Within DFT-r2SCAN, La4RhIn12 (Im-3m) is found to have an imaginary part of the dielectric constant due to interband transitions at 0.5 eV of 82, an imaginary part of the dielectric constant due to interband transitions at 0.75 eV of 56, an imaginary part of the dielectric constant due to interband transitions at 1 eV of 48, an imaginary part of the dielectric constant due to interband transitions at 1.25 eV of 32, an imaginary part of the dielectric constant due to interband transitions at 1.5 eV of 33 and an imaginary part of the dielectric constant due to interband transitions at 2 eV of 25.

Y2Bi2O7 (P21) was studied in r2SCAN shifted to the HSE06 gap, where its calculated absorption onset energy minus bandgap equals 0.05 eV, its photon energy hν at the 10 per micron onset of direct absorption equals 2.81 eV, its linear absorption coefficient (direct transitions, 589 nm) equals 0.00 per μm and its ideal solar conversion efficiency of a 0.5 micron thick PV cell without phonon-assisted absorption equals 12.9 %.